Calculated properties

According to r2SCAN+rVV10, tetragonal Ca₄LaAsTe₄ in I4/m, #87 has a shear modulus μ of 30 GPa and a Young's modulus E of 73 GPa.
According to r²SCAN, monoclinic YCuC in C2/m, #12 has a shear modulus μ of 37.8 GPa, a Young's modulus E of 101 GPa, a Poisson's ratio ν of 0.34, a crystal density of 5.95 g/cm^3, a hydrostatic bulk modulus of 96.0 GPa and a universal anisotropy factor A_U of 2.2.
According to r²SCAN, monoclinic NaLa(SeO₃)₂ in P2₁/c, #14 has a shear modulus μ of 28.9 GPa, a Young's modulus E of 73.7 GPa, a Poisson's ratio ν of 0.28, a crystal density of 4.69 g/cm^3, a hydrostatic bulk modulus of 54.2 GPa and a universal anisotropy factor A_U of 0.30.
At the r2SCAN+rVV10 level, C14H28N2O4 in P-1 shows a shear modulus μ of 5.8 GPa, a Young's modulus E of 15.4 GPa, a Poisson's ratio ν of 0.33, a crystal density of 1.26 g/cm^3, a hydrostatic bulk modulus of 13.7 GPa and a universal anisotropy factor A_U of 2.1.
According to r²SCAN, monoclinic K₂Cu(SeO₄)₂·6H₂O in P2₁/c, #14 has a shear modulus μ of 10.6 GPa, a Young's modulus E of 27.8 GPa, a Poisson's ratio ν of 0.32, a crystal density of 2.59 g/cm^3, a hydrostatic bulk modulus of 24.7 GPa and a universal anisotropy factor A_U of 0.45.
At the r²SCAN level, tetragonal Sr₂Mg₂GeSi in P4mm, #99 shows a shear modulus μ of 33.9 GPa, a Young's modulus E of 81.2 GPa, a Poisson's ratio ν of 0.20, a crystal density of 3.46 g/cm^3, a hydrostatic bulk modulus of 44.5 GPa and a universal anisotropy factor A_U of 0.24.
At the r²SCAN level, cubic MgAgAuGa in F4̄3m, #216 shows a shear modulus μ of 21.5 GPa, a Young's modulus E of 60.1 GPa, a Poisson's ratio ν of 0.39, a crystal density of 9.80 g/cm^3, a hydrostatic bulk modulus of 95.1 GPa and a universal anisotropy factor A_U of 7.6.
At the r²SCAN level, ScTi3N4 in Cmmm shows a shear modulus μ of 194 GPa and a Young's modulus E of 472 GPa.
At the r²SCAN level, orthorhombic TiMnAs in Pnma, #62 shows a shear modulus μ of 83 GPa and a Young's modulus E of 200 GPa.
According to r²SCAN, ZnSbAs in P41212 has a shear modulus μ of 29 GPa and a Young's modulus E of 74 GPa.
At the r²SCAN level, rhombohedral NbV₂C₂ in R3̄m, #166 shows a shear modulus μ of 132 GPa, a Young's modulus E of 335 GPa, a Poisson's ratio ν of 0.27, a crystal density of 6.53 g/cm^3, a hydrostatic bulk modulus of 243 GPa and a universal anisotropy factor A_U of 0.64.
At the r²SCAN level, hexagonal LaMn₂Pt₃ in P6/mmm, #191 shows a shear modulus μ of 69.7 GPa, a Young's modulus E of 180 GPa, a Poisson's ratio ν of 0.29, a crystal density of 12.4 g/cm^3, a hydrostatic bulk modulus of 141 GPa and a universal anisotropy factor A_U of 0.11.